Formula	Symmetry	Functional	Result
TaRhAu2	I-4m2, #119	r2SCAN meta-GGA	unscreened plasma energy of free electrons 3.52 eV; least unscreened plasma energy over polarisations 2.50 eV; lowest plasmon 12.93 eV; sunlight absorbed by an opaque piece 46 %; daylight through a 10 nm film 16 %; width of hyperbolic range 0.00 eV
Ti4NbMn	C2/m, #12	r2SCAN meta-GGA	unscreened plasma energy of free electrons 3.08 eV; least unscreened plasma energy over polarisations 2.80 eV; lowest plasmon 9.77 eV; sunlight absorbed by an opaque piece 39 %; daylight through a 10 nm film 16 %; width of hyperbolic range 0.00 eV
HfTa2Ru3	P4/mmm, #123	r2SCAN meta-GGA	unscreened plasma energy of free electrons 4.80 eV; least unscreened plasma energy over polarisations 4.24 eV; lowest plasmon 15.95 eV; sunlight absorbed by an opaque piece 45 %; daylight through a 10 nm film 22 %; width of hyperbolic range 0.00 eV
Sc6IrAg5	Cmmm, #65	r2SCAN meta-GGA	unscreened plasma energy of free electrons 4.24 eV; least unscreened plasma energy over polarisations 3.67 eV; lowest plasmon 11.40 eV; plasmonic quality −ε1/ε2 at 633 nm 0.41; sunlight absorbed by an opaque piece 42 %; daylight through a 10 nm film 51 %
Sr2Ag5Zn4	Fmmm, #69	r2SCAN meta-GGA	unscreened plasma energy of free electrons 4.74 eV; least unscreened plasma energy over polarisations 4.26 eV; lowest plasmon 8.65 eV; plasmonic quality −ε1/ε2 at 633 nm 1.6; sunlight absorbed by an opaque piece 24 %; daylight through a 10 nm film 41 %
EuIn	P4/mmm, #123	r2SCAN meta-GGA	unscreened plasma energy of free electrons 4.23 eV; lowest plasmon 10.53 eV; sunlight absorbed by an opaque piece 41 %; daylight through a 10 nm film 21 %; mean interband ε2 from 800 to 2500 nm 25
LaNiRhGe2	I-4m2, #119	r2SCAN meta-GGA	unscreened plasma energy of free electrons 4.33 eV; least unscreened plasma energy over polarisations 3.67 eV; lowest plasmon 14.04 eV; sunlight absorbed by an opaque piece 47 %; daylight through a 10 nm film 31 %; width of hyperbolic range 0.00 eV
CaYPd2	P4/mmm, #123	r2SCAN meta-GGA	unscreened plasma energy of free electrons 5.67 eV; least unscreened plasma energy over polarisations 5.35 eV; lowest plasmon 10.18 eV; plasmonic quality −ε1/ε2 at 633 nm 1.2; sunlight absorbed by an opaque piece 36 %; daylight through a 10 nm film 49 %
CaZrPt2As2	P6_3/mmc, #194	r2SCAN meta-GGA	unscreened plasma energy of free electrons 3.17 eV; least unscreened plasma energy over polarisations 3.09 eV; lowest plasmon 14.57 eV; sunlight absorbed by an opaque piece 57 %; daylight through a 10 nm film 41 %; width of hyperbolic range 0.00 eV
Hf2Co2Al	Immm	r2SCAN meta-GGA	unscreened plasma energy of free electrons 3.67 eV; least unscreened plasma energy over polarisations 2.56 eV; lowest plasmon 17.58 eV; plasmonic quality −ε1/ε2 at 633 nm 0.01; sunlight absorbed by an opaque piece 42 %; daylight through a 10 nm film 22 %
Sr2RhZn5	I4mm, #107	r2SCAN meta-GGA	unscreened plasma energy of free electrons 3.46 eV; least unscreened plasma energy over polarisations 2.40 eV; lowest plasmon 10.67 eV; plasmonic quality −ε1/ε2 at 633 nm 0.73; sunlight absorbed by an opaque piece 35 %; daylight through a 10 nm film 34 %
SrAuSb	P-6m2, #187	r²SCAN+rVV10	unscreened plasma energy of free electrons 2.20 eV; least unscreened plasma energy over polarisations 1.66 eV; lowest plasmon 11.64 eV; sunlight absorbed by an opaque piece 62 %; daylight through a 10 nm film 25 %; width of hyperbolic range 0.00 eV